Calculated properties

* bilayer of MoCu₂S₄: r2SCAN+rVV10 (remark: this method failed a lab check: work of separation) work of separation W_sep 0.27 J/m2
* Cu₂CdGeTe₄(001)/CuAlS₂(110) interface: r2SCAN+rVV10 W_sep 0.30 J/m2, minimum atom–atom distance between film and substrate 2.31 Å, interface dipole potential step ΔV -0.48 eV
* Sc₃InN(111)/Ti₃SiC₂(0001) interface: r2SCAN+rVV10 W_sep 4.63 J/m2, minimum atom–atom distance between film and substrate 2.17 Å, Φ(film) − Φ(substrate) -0.11 eV
* In(101) on MoO2(010) (tugarinovite structure): r2SCAN+rVV10 (remark: this method failed its lab check) W_sep 0.72 J/m2, effective work of adhesion min(W_sep, 2γ_metal) 0.72 J/m2, Young's contact angle 66 deg
* P63mc CdSe(10-10) on P21/c ZrO2(11-1): r2SCAN+rVV10 W_sep 0.67 J/m2, minimum atom–atom distance between film and substrate 2.36 Å, interface dipole potential step ΔV 0.69 eV
* Cd(0001) on ZrO2(111) (baddeleyite structure): r2SCAN+rVV10 (remark: this method failed a lab check: a work of adhesion's change between two substrates) W_sep 0.51 J/m2, effective work of adhesion min(W_sep, 2γ_metal) 0.51 J/m2, Young's contact angle 84 deg
* Hf₅Te₄(110)/CoSn(20-21) interface: r2SCAN+rVV10 W_sep 1.26 J/m2, minimum atom–atom distance between film and substrate 2.41 Å, Φ(film) − Φ(substrate) -1.14 eV
* Cmcm Sr2Ta2O7(010) on R-3c AlF3(10-14): r2SCAN+rVV10 W_sep 1.06 J/m2, minimum atom–atom distance between film and substrate 1.96 Å, interface dipole potential step ΔV -4.61 eV
* Pm-3m RuAl(110) on F-43m CuI(110): r2SCAN+rVV10 (remark: this method failed a lab check: work of separation) W_sep 1.53 J/m2
* Fe₂B(101)/WN(0001) interface: r2SCAN+rVV10 W_sep 5.99 J/m2, minimum atom–atom distance between film and substrate 2.26 Å, Φ(film) − Φ(substrate) -1.08 eV
* Cmcm BaZnOS(010) on Fddd RuAl2(001): r2SCAN+rVV10 W_sep 0.97 J/m2, minimum atom–atom distance between film and substrate 2.42 Å, interface dipole potential step ΔV -1.05 eV
* LaAsTe(101)/InP(100) interface: r2SCAN+rVV10 W_sep 0.586 J/m2, minimum atom–atom distance between film and substrate 2.89 Å, interface dipole potential step ΔV -0.547 eV
* R3m InSe(0001) on F-43m BN(110): r2SCAN+rVV10 W_sep 0.341 J/m2, minimum atom–atom distance between film and substrate 3.17 Å, interface dipole potential step ΔV -0.180 eV
* Y₂BiO₂(001)/Pb₂ZrTiO₆(100) [perovskite (110)] interface: r2SCAN+rVV10 (remark: this method failed a lab check: work of separation) W_sep 2.16 J/m2
* Fm-3m Ag(100) on Pnnm OsP2(101): r2SCAN+rVV10 (remark: this method failed a lab check: work of separation) W_sep 2.22 J/m2
* Cmcm FeAl6(100) on Pnma Pt2Ge3(100): r2SCAN+rVV10 W_sep 3.13 J/m2, minimum atom–atom distance between film and substrate 2.40 Å, Φ(film) − Φ(substrate) -0.72 eV
* ZnTe(110)/SnSe(100) (Pnma) interface: r2SCAN+rVV10 W_sep 0.250 J/m2, minimum atom–atom distance between film and substrate 3.61 Å, interface dipole potential step ΔV 0.0181 eV
* Au(111) deposited on Sb₂O₃(100): r2SCAN+rVV10 (remark: this method failed a lab check: a work of adhesion's change between two substrates) W_sep 0.50 J/m2, effective work of adhesion min(W_sep, 2γ_metal) 0.50 J/m2, Young's contact angle 127 deg
* Os(10-10)/Nb₄N₅(100) interface: r2SCAN+rVV10 W_sep 3.54 J/m2, minimum atom–atom distance between film and substrate 2.02 Å, Φ(film) − Φ(substrate) 2.01 eV
* TiIr₃(110)/MgAl₂O₄(110) interface: r2SCAN+rVV10 (remark: this method failed a lab check: work of separation) W_sep 2.06 J/m2
* Pm-3m LuPd(100) on P4/nmm ZrS(001): r2SCAN+rVV10 W_sep 1.66 J/m2, minimum atom–atom distance between film and substrate 2.59 Å, Φ(film) − Φ(substrate) 0.32 eV
* Cu₃Ge(001)/PaOBr₃(10-1) interface: r2SCAN+rVV10 (remark: this method failed a lab check: work of separation) W_sep 0.26 J/m2
* LaPd₃(100)/Cu₂ZnGeTe₄(001) interface: r2SCAN+rVV10 (remark: this method failed a lab check: work of separation) W_sep 2.36 J/m2
* Pb₂OClF(010)/Sb₂AsS₂(20-1) interface: r2SCAN+rVV10 W_sep 0.25 J/m2, minimum atom–atom distance between film and substrate 3.10 Å, interface dipole potential step ΔV -0.08 eV
* YB₁₂(100)/CoAsS(010) interface: r2SCAN+rVV10 (remark: this method failed a lab check: work of separation) W_sep 1.82 J/m2
* Ru₂B₃(10-11)/TaN(10-10) (P-62m) interface: r2SCAN+rVV10 W_sep 4.14 J/m2, minimum atom–atom distance between film and substrate 1.44 Å
* GaP(110)/LaSeF(10-10) interface: r2SCAN+rVV10 W_sep 0.521 J/m2, minimum atom–atom distance between film and substrate 1.91 Å, interface dipole potential step ΔV 1.04 eV
* ThGe(100)/Ti₂GaN(0001) interface: r2SCAN+rVV10 W_sep 3.13 J/m2, minimum atom–atom distance between film and substrate 2.56 Å, Φ(film) − Φ(substrate) -0.98 eV
* WC(10-11)/AgSbF₆(110) interface: r2SCAN+rVV10 (remark: this method failed a lab check: work of separation) W_sep 2.89 J/m2
* WN(10-12)/WC(10-10) interface, fit 2: r2SCAN+rVV10 W_sep 7.32 J/m2, minimum atom–atom distance between film and substrate 1.92 Å, Φ(film) − Φ(substrate) -1.10 eV
* ZnGa₂O₄(111)/CaNb₂O₆(100) interface: r2SCAN+rVV10 W_sep 2.55 J/m2, minimum atom–atom distance between film and substrate 1.99 Å, interface dipole potential step ΔV 3.03 eV
* P21/m HfS3(001) on P42/mnm Bi2MgO6(110): r2SCAN+rVV10 W_sep 0.676 J/m2, minimum atom–atom distance between film and substrate 1.56 Å, interface dipole potential step ΔV -2.24 eV